First-principles data

With optB86b-vdW, we obtain for Au2Ag2Pd [#59] (2/2 superlattice) (remark: doubtful: it includes the strain energy of another functional's geometry) a heat of formation of -0.07 eV per atom. Calculations on CdBeGe2As4 [#82] with DFT-r2SCAN yield a Δa/a0 in percent at a ΔV/V0 of 1% of 0.34 and a percentage lattice strain Δc/c at 1% volume dilatation of 0.32. With DFT-HSE06, we obtain for Mn2Sb3O6Cl [#13] a highest Mn on-site moment magnitude within atom-centered spheres of 4.11 μ_B. With DFT-r2SCAN, we obtain for crystalline Tc3Ag on amorphous Al2O3 with 4.5 O/nm² between them (remark: a learned potential made the glass) a metal work function after separation from the dielectric of 5.148 eV and a W_sep (unrelaxed) of 1.980 J/m^2. With DFT-r2SCAN, we obtain for Al2MgCaBa2F14 [#15] (evaluated at temperature T = 600 K) a third- to second-order force ratio F3/F2 in percent at classical thermal displacements of 23, a 100 × τ_4ph⁻¹/τ_total⁻¹ for heat-carrying modes of 17 and a percentage of κ_lat carried by phonon coherences of 56. With GAM, we obtain for Fe2RuSr3O9 [#164] (+1% (11-20) biaxial strain) an average DOS within approximately ±0.4 eV of the Fermi level of 0.303 states/eV per atom, a spin polarization near the Fermi level of 30.03 % and a maximum site-projected spin moment of 3.525 μ_B. With r²SCAN+rVV10, we obtain for WSnPtS6 [Cm] a lowest optical-branch frequency at the BZ center (negative for an imaginary mode) of 52.82 1/cm. With DFT-r2SCAN, we obtain for FrPbCO3F [#187] an effective mass of conduction electrons within the a–b plane of 1.1 m₀ and an electron m* (∥ c) of 0.30 m₀.